Calculated properties

According to PBEsol, VSi4C5 in R3m has a net magnetic moment of 0.45 μB/formula unit.
At the HSE06 level, Mo3Co3Ru2 in Pmm2 (remark: another spin order may be lower) shows a net magnetic moment of 6.75 μB/formula unit.
At the r2SCAN+U level, BaCuPd2F8 in P-1 shows a net magnetic moment of 0.00 μB/formula unit.
According to WC, CrNiSe2 in P-3m1 has a net magnetic moment of 2.24 μB/formula unit.
According to r2SCAN+rVV10, Fe2SnI8 in C2/m has a net magnetic moment of 0.00 μB/formula unit.
According to PBE, MoNbTi2O8 in C2/m (remark: another spin order may be lower) has a net magnetic moment of 1.88 μB/formula unit.
At the r2SCAN level, MnRuSi in P-62m shows a net magnetic moment of 4.04 μB/formula unit.
At the r2SCAN level, KBa4AuS4 in I4/mmm shows a net magnetic moment of 0.00 μB/formula unit.